DFT results

Na2LuMoO4(PO4) in Ibca, Mg on Lu's site, in the growth that favours it most
functional: r2SCAN with HSE06 band edges
remark: further charges may be stable
formation energy with the Fermi level at midgap: 0.55 eV

InAsS4 in I-4, As on In's site, in the growth that favours it most
functional: r2SCAN+rVV10 with HSE06 band edges
formation energy with the Fermi level at midgap: 0.75 eV

CNAS (Ca₃Al₃NbSi₂O₁₄), nitrogen-on-oxygen substitution (N_O), 6g site at (0.09, 0.23, 0.76), under growth conditions most favorable to the defect
functional: r2SCAN with HSE06 band edges
formation energy with the Fermi level at midgap: 2.24 eV

Y₂ScInS₆ in R3, tin-on-indium substitution (Sn_In), in the growth environment that most promotes this defect
functional: r2SCAN with HSE06 band edges
formation energy with the Fermi level at midgap: 0.04 eV

rhombohedral In₂O₃, fluorine-on-oxygen substitution (F_O), in the growth environment that most promotes this defect
functional: r2SCAN with HSE06 band edges
remark: Its formation energy is below zero at every Fermi level, so either the crystal takes up this defect in bulk, or a competing phase that would limit it isn't listed
formation energy with the Fermi level at midgap: -1.50 eV

gamma-LiBO₂, native lithium interstitial (Liᵢ), in the growth environment that most promotes this defect
functional: r2SCAN with HSE06 band edges
formation energy with the Fermi level at midgap: 2.21 eV

MgTa₂O₆ in Pbcn, interstitial hydrogen atom (Hᵢ), in the growth environment that most promotes this defect
functional: r2SCAN with HSE06 band edges
formation energy with the Fermi level at midgap: 0.38 eV

SrLa₂O₄ in Fd3̄m, missing oxygen atom (v_O), in the growth environment that most promotes this defect
functional: r2SCAN with HSE06 band edges
remark: further charges may be stable
formation energy with the Fermi level at midgap: -1.20 eV

CaY2ZrO6 in R3, Y vacancy, site 3a at 0 0 0.72, in the growth that favours it most
functional: r2SCAN with HSE06 band edges
formation energy with the Fermi level at midgap: 1.12 eV

SrZnAsF in P4/nmm, missing strontium atom (v_Sr), in the growth environment that most promotes this defect
functional: r2SCAN with HSE06 band edges
formation energy with the Fermi level at midgap: 1.15 eV

InSiP₃ in Pnma, germanium-on-phosphorus substitution (Ge_P), 8d site (0.1, 0.07, 0.59), growth conditions most favorable to the defect
functional: r2SCAN with HSE06 band edges
formation energy with the Fermi level at midgap: 0.64 eV

Sm₂Ti₂O₅S₂ in I4/mmm, zirconium-on-samarium substitution (Zr_Sm), in the growth environment that most promotes this defect
functional: r2SCAN with HSE06 band edges
formation energy with the Fermi level at midgap: -0.35 eV

HoAl3(BO3)4 in R32, Al on Ho's site, in the growth that favours it most
functional: r2SCAN with HSE06 band edges
formation energy with the Fermi level at midgap: 1.93 eV

Hf3ZrO8 in I-42m, interstitial Hf, in the growth that favours it most
functional: r2SCAN with HSE06 band edges
remark: further charges may be stable
formation energy with the Fermi level at midgap: 0.00 eV

K₈At₅Br₃ in R3̄m, missing astatine atom (v_At), 9d site (0.5, 0, 0.5), growth conditions most favorable to the defect
functional: r2SCAN+rVV10 with HSE06 band edges
formation energy with the Fermi level at midgap: -0.84 eV

TiGeTe₆ in C2/m, fluorine-on-tellurium substitution (F_Te), 4i site at (0.35, 0, 0.98), under the growth conditions most favorable for the defect
functional: r2SCAN+rVV10 with HSE06 band edges
remark: further charges may be stable
formation energy with the Fermi level at midgap: 1.89 eV

wurtzite ZnS in P63mc, interstitial Zn, in the growth that favours it most
functional: r2SCAN with HSE06 band edges
remark: further charges may be stable
formation energy with the Fermi level at midgap: 2.57 eV

LiNbO3-type LiTaO₃, missing tantalum atom (v_Ta), in the growth environment that most promotes this defect
functional: r2SCAN with HSE06 band edges
formation energy with the Fermi level at midgap: 4.70 eV

C8H13CdCl2N5O4 in P-1, H vacancy, site 2i at 0.02 0.88 0.15, in equilibrium with the phases into which the crystal would decompose
functional: r2SCAN+rVV10 with HSE06 band edges
formation energy with the Fermi level at midgap: 2.04 eV

Ag₃NbSe₂S₂ in Cmm2, missing niobium atom (v_Nb), in the growth environment that most promotes this defect
functional: r2SCAN+rVV10 with HSE06 band edges
formation energy with the Fermi level at midgap: 2.31 eV

C₁₂H₁₂CaN₂O₈ in P2₁/c, missing oxygen atom (v_O), 4e site (0.46, 0.58, 0.28), in equilibrium with the decomposition products of the host
functional: r2SCAN+rVV10 with HSE06 band edges
remark: Its formation energy is below zero at every Fermi level, so either the crystal takes up this defect in bulk, or a competing phase that would limit it isn't listed
formation energy with the Fermi level at midgap: -1.53 eV

NaRhZrO₄ in Imma, erbium-on-sodium substitution (Er_Na), in the growth environment that most promotes this defect
functional: r2SCAN with HSE06 band edges
remark: further charges may be stable
formation energy with the Fermi level at midgap: 1.77 eV

beta-Si₃N₄, native silicon interstitial (Siᵢ), in the growth environment that most promotes this defect
functional: r2SCAN with HSE06 band edges
remark: further charges may be stable
formation energy with the Fermi level at midgap: 6.13 eV

chalcopyrite ZnSiP₂, native silicon interstitial (Siᵢ), in the growth environment that most promotes this defect
functional: r2SCAN with HSE06 band edges
formation energy with the Fermi level at midgap: 4.34 eV